According to r2SCAN+rVV10 and r2SCAN, BiCs<sub>3</sub>O<sub>3</sub> [P2<sub>1</sub>3, No. 198] has a dimensionless Fröhlich hole–phonon coupling constant of 9.41 and a mean LO phonon frequency ω<sub>LO</sub> of 28 meV.
At the r²SCAN level, LuYO<sub>4</sub> [Cm, No. 8] shows a dimensionless Fröhlich hole–phonon coupling constant of 3.86, an E<sub>b</sub> (hole polaron) of 268 meV and a mean LO phonon frequency ω<sub>LO</sub> of 66 meV.
At the r²SCAN level, RhPO<sub>4</sub> [Imma, No. 74] shows a dimensionless Fröhlich hole–phonon coupling constant of 1.69, an E<sub>b</sub> (hole polaron) of 151 meV and a mean LO phonon frequency ω<sub>LO</sub> of 88 meV.
According to r²SCAN, Ti<sub>2</sub>Al<sub>2</sub>BaO<sub>8</sub> [P-3, No. 147] has a dimensionless Fröhlich hole–phonon coupling constant of 8.47 and a mean LO phonon frequency ω<sub>LO</sub> of 50 meV.
At the r²SCAN level, F₆K₂Ti [P6₃mc] shows a dimensionless Fröhlich hole–phonon coupling constant of 17.0 and a mean LO phonon frequency ω<sub>LO</sub> of 40 meV.
According to r²SCAN, TaO<sub>2</sub> [I4<sub>1</sub>/a, No. 88] has a dimensionless Fröhlich hole–phonon coupling constant of 2.66, an E<sub>b</sub> (hole polaron) of 146 meV and a mean LO phonon frequency ω<sub>LO</sub> of 53 meV.
According to r2SCAN+rVV10 and r2SCAN, CsPrZnTe3 [Cmcm] has a dimensionless Fröhlich hole–phonon coupling constant of 1.78, an E<sub>b</sub> (hole polaron) of 30 meV, a h⁺ polaron eff. mass of 0.68 m0 and a mean LO phonon frequency ω<sub>LO</sub> of 17 meV.
At the r²SCAN level, alpha-NdB<sub>3</sub>O<sub>6</sub> shows a dimensionless Fröhlich hole–phonon coupling constant of 4.73, an E<sub>b</sub> (hole polaron) of 366 meV and a mean LO phonon frequency ω<sub>LO</sub> of 73 meV.
According to r2SCAN+rVV10 and r2SCAN, HfI<sub>4</sub> [C2/c, No. 15] has a dimensionless Fröhlich hole–phonon coupling constant of 2.56, an E<sub>b</sub> (hole polaron) of 45 meV, a h⁺ polaron eff. mass of 3.5 m0 and a mean LO phonon frequency ω<sub>LO</sub> of 17 meV.
According to r2SCAN+rVV10 and r2SCAN, C<sub>10</sub>H<sub>24</sub>BrN<sub>2</sub>NaO<sub>5</sub> [C2, No. 5] has a dimensionless Fröhlich hole–phonon coupling constant of 18.4 and a mean LO phonon frequency ω<sub>LO</sub> of 27 meV.
At the r2SCAN+rVV10 and r2SCAN level, Sr<sub>6</sub>TeSe<sub>5</sub> [C2/m, No. 12] shows a dimensionless Fröhlich hole–phonon coupling constant of 2.10, an E<sub>b</sub> (hole polaron) of 52 meV, a h⁺ polaron eff. mass of 1.0 m0 and a mean LO phonon frequency ω<sub>LO</sub> of 24 meV.
At the r²SCAN level, La<sub>5</sub>SrF<sub>17</sub> [P1, No. 1] shows a dimensionless Fröhlich hole–phonon coupling constant of 9.88 and a mean LO phonon frequency ω<sub>LO</sub> of 48 meV.